Ga3 Ir2 Mg3 Rh1 in P$\bar{6}$2m / HSE12s+SOC / mean atomic volume 15.4 A^3/atom
Ag4 Ge2 Hg1 S7 in Cc / GW (G0W0@r2SCAN) / quasiparticle weight at the valence band maximum 0.75 / quasiparticle weight at the conduction band minimum 0.79
a-SiC$_{1.857}$ (ρ = 2.079 g/cm³) / r2SCAN+rVV10 (remark: a learned potential made the glass) / modulus of elasticity 152.535 GPa / average CN 3.420 / mean bond length 1.807 Å / formation energy relative to the pure elements 0.483 eV atom⁻¹ / pressure P -4.141 GPa
Cd1 Mg1 Te4 Zn2 in I$\bar{4}$2m, carriers: electrons / PBEsol, with the gap widened to HSE06's / high-frequency dielectric constant with the band gap corrected to the HSE06 value 7.0 / static dielectric constant ε$_{0}$ with a scissor correction to the HSE06 gap 9.7
Ba7 Nb3 O15 in P1 / r2SCAN shifted to the HSE06 gap / computed absorption edge offset above E$_{g}$ 0.11 eV / photon energy hν at the 10 per micron onset of direct absorption 5.85 eV / α at 589 nm (direct transitions only) 0.00 per μm / theoretical maximum power conversion efficiency of a 0.5 μm thick solar cell from direct absorption 13.8 %
Cl2 Hg3 Te2 in I2$_{1}$3 / r2SCAN+rVV10 / electron occupation of the 5d subshell per mercury atom 9.9 / VBM-referenced center of mass of the occupied Hg 5d partial DOS -5.70 eV / electron occupation of the 5s subshell per tellurium atom 1.9 / VBM-referenced center of mass of the occupied Te 5s partial DOS -10.44 eV / electron occupation of the 5p subshell per tellurium atom 4.5 / VBM-referenced center of mass of the occupied Te 5p partial DOS -1.71 eV
Er3 Os1 in Pnma / r2SCAN / density of states at the Fermi level 0.62 per eV per atom
CaPdZnGe2 in I-4m2 / r2SCAN / CIE L* 71 / CIELAB a* 4 / b* -5 / CIELAB chroma C* 7